## Nb₃CrAl₂Ge₂ (space group #156)
HSE results
remark: not the ground state
electronic density of states near the Fermi level (within about 0.2 eV): 0.408 states/eV per atom
spin polarisation near the Fermi level: 9.98 %
max. atomic spin moment ms: 3.913 Bohr magnetons

## HoRu₄B₄ (space group #142)
r²SCAN results
abs. cross section per particle volume (small sphere in water, 400–700 nm): 11 μm²/μm³
abs. cross section per particle volume (small sphere in water, 700–1350 nm): 3.4 μm²/μm³

## Tl3AgMn2Se6 (space group C2/m)
r²SCAN results
cell volume per atom: 24.0 A^3/atom

## Fe₃Al₂B₂(101) surface (space group #65)
r²SCAN results
γ_surf: 1.93 J m⁻²

## AuGaBi₃ (space group #46)
r²SCAN+rVV10 results
DOS(EF) (with SOC): 0.36 per eV per atom

## ordered Ni₂Sn₀.₅Si₀.₅O₄ (space group #216)
LMBJ results
total magnetic moment per atom: 0.57 μB per atom

## CaO₂ (space group #33)
OFR2 results
remark: doubtful
electron effective mass m*: 1.98 mₑ

## YbMgH₄ (space group #36)
r²SCAN shifted to the HSE06 gap results
computed absorption threshold measured from the band-gap energy: 0.31 eV
lowest photon energy with direct absorption coefficient α_dir ≥ 10 μm⁻¹: 2.13 eV
589 nm absorption coefficient due to k-conserving transitions: 6.8 per μm
ideal PCE at 0.5 μm absorber thickness (direct transitions only): 17.6 %

## Nb₂Se₃ (space group #156), two-dimensional (2D) nanosheet, 1-layer
r²SCAN+D3(BJ) results
cleavage energy Ecl: 0.50 J m⁻²

## HgGeF₃ (space group #2)
r²SCAN results
non-SOC r2SCAN band gap: 1.20 eV

## GaHfTe (space group #129)
HSE results
computed electronic band gap Eg with SOC included: 0.00 eV

## D019 Fe₃Ge (space group #194), -1.2% [0001] uniaxial strain
PET-OMat-S (machine-learned potential) results
energy difference ΔE with respect to the unstrained lattice: 1.178 meV atom⁻¹
uniaxial normal stress (compression negative): -2.670 GPa